DFT results

Compound, Symmetry, Functional, Lowest zone-center optical phonon frequency (negative if imaginary) [1/cm]
hcp In, P63/mmc, r²SCAN, 22.15
LiNaKAs, "R3m, rhombohedral", MACE-MPA-0 (machine-learned potential), 80.23